## ThAsTe (P4/nmm, no. 129)
HSE06 results
theoretical fundamental gap including spin–orbit effects: 0.00 eV

## La3Ir4Al7 (C2/m, no. 12)
r²SCAN results
hyperbolic bandwidth: 0.00 eV
average interband dielectric loss factor ε″ over the 800–2500 nm band: 46

## ZnGeAsP (Cc, no. 9), H interstitial defect (H_i)
r²SCAN with HSE06 band edges results
(+/-) charge transition level above the VBM: 0.95 eV
(+/-) charge transition level below the CBM: 0.66 eV

## Li2BeGeS4 (I-4, no. 82)
r²SCAN results
calculated density: 2.53 g/cm^3
formation energy with respect to competing phases: -13 meV per atom
energy of cohesion: 3.92 eV atom⁻¹

## Rb2AsHCl6 (Cm, no. 8)
r²SCAN+rVV10 results
m_e* along c: 0.48 m_e
effective electron mass along a*: 2.2 m_e
electron effective mass along the b axis: 2.3 m_e

## magnesium carbodiimide (R-3m, no. 166), Zn substitutional on Mg (Zn_Mg), in the growth that favours it most
r²SCAN with HSE06 band edges results
formation energy (charge 0, Fermi level at VBM): 1.75 eV
formation energy (charge -1, Fermi level at VBM): 6.47 eV
formation energy (charge -2, Fermi level at VBM): 11.38 eV

## Eu2IrH5 (I4mm, no. 107)
r²SCAN results
E_above_hull: 0.0 meV per atom
energy of cohesion: 3.58 eV atom⁻¹
calculated density: 7.91 g/cm^3
formation energy with SOC: -0.682 eV atom⁻¹

## Ti8CN7 (Fm-3m, no. 225)
isotropic Eliashberg theory in r²SCAN results
superconducting critical temperature T_c from the isotropic Eliashberg equations: 7.4 K

## Rb3Y3PtO8 (R-3m, no. 166)
r²SCAN results
effective mass of conduction electrons within the a–b plane: 0.82 m_e
m_e* along c: 1.8 m_e

## Ba2ZnF6 (I4/mmm, no. 139), conduction electrons
r²SCAN + spin-orbit coupling results
largest ratio of power factor to scattering time at 300 K: 3.2 ×10¹⁰ W/(m K² s)
largest ratio of power factor to scattering time at 600 K: 8.6 ×10¹⁰ W/(m K² s)
largest ratio of power factor to scattering time at 900 K: 15 ×10¹⁰ W/(m K² s)

## Zr2VAlN (P4/mmm, no. 123)
r²SCAN results
reflectivity at 450 nm: 56 %
reflectivity at 550 nm: 49 %
reflectivity at 633 nm: 52 %
reflectivity at 650 nm: 53 %

## La4NiGa12 (Im-3m, no. 229)
r²SCAN results
ΔH_f: -0.6 eV atom⁻¹

## amorphous Ta18.7Si11.5O69.8
r²SCAN with HSE06's shift results
remark: a learned potential made the glass
theoretical optical band gap (Tauc): 4.897 eV
refractive index at a wavelength of 633 nm: 1.867

## CaIrGaSn (C2/m, no. 12)
r²SCAN results
remark: metallic, and in good metals electrons carry most of the heat
B/G ratio: 1.89
compressional wave velocity: 3.93 km/s
sound velocity v_T (shear mode): 2.19 km/s
Debye-averaged speed of sound: 2.44 km/s
Debye temp.: 264 K
minimum lattice thermal conductivity κ_min: 0.61 W/m·K

## C7H5As (Pc, no. 7)
r²SCAN+D3(BJ) results
cell volume per atom: 12 Å3/atom

## IrSiSe (P21/c, no. 14)
r²SCAN results
F_vib including zero-point energy at 50 K: 44 meV per atom
F_vib including zero-point energy at 100 K: 42 meV per atom
F_vib including zero-point energy at 200 K: 29 meV per atom
F_vib including zero-point energy at 298 K: 6 meV per atom
F_vib including zero-point energy at 600 K: -103 meV per atom
F_vib including zero-point energy at 1000 K: -307 meV per atom

## Zn8TeSe7 (F-43m, no. 216), conduction electrons
r²SCAN + spin-orbit coupling results
S at carrier concentration 1e+18 cm⁻³ and T = 600 K: -323 μV/K
S at carrier concentration 1e+19 cm⁻³ and T = 600 K: -146 μV/K
S at carrier concentration 1e+20 cm⁻³ and T = 600 K: -45 μV/K

## BaRh3Cu2 (P6/mmm, no. 191)
r²SCAN results
N_5d(E_F) of Ba in states/(eV·Ba atom): 0.14
N_4d(E_F) of Rh in states/(eV·Rh atom): 0.87
N_3d(E_F) of Cu in states/(eV·Cu atom): 0.19

## LaAg2Ga2 (I4/mmm, no. 139)
r²SCAN results
Bader volume averaged over La sites: 23.4 Å³
Bader volume averaged over Ag sites: 21.6 Å³
Bader volume averaged over Ga sites: 19.3 Å³

## copper(I) tetracyanoborate (P-43m, no. 215), -1.2% biaxial strain in the (111) plane
PBEsol results
static ε_r: 3

## LaMgAu4In2 (R-3m)
r²SCAN results
nearest-neighbour bond length d(Au–In): 2.81 angstrom
nearest-neighbour bond length d(Mg–Au): 2.82 angstrom
nearest-neighbour bond length d(La–Au): 3.17 angstrom

## La3BiO4Br4 (Pmm2, no. 25)
r²SCAN + spin-orbit coupling results
valence-band spin splitting: 0.00 meV
valence-band spin-splitting constant: 0.12 eV Å
conduction-band spin splitting: 620 meV

## SnMgO2 (P21/m, no. 11)
r²SCAN results
calculated density: 4.528 g/cm^3
mean NN distance: 2.028 angstrom
a-axis length: 5.000 angstrom
cell length b: 3.531 angstrom
unit cell dimension c: 7.505 angstrom
conventional unit cell angle β: 104.3 °

## LaYIrO6 (P-31c)
r²SCAN results
absolute local spin moment on Ir including SOC: 1.09 μ_B
absolute local spin moment on O including SOC: 0.16 μ_B